Crystal	Space group	Method	Atomic volume [A^3/atom]
AgZnGa	C2/m	r2SCAN	17.2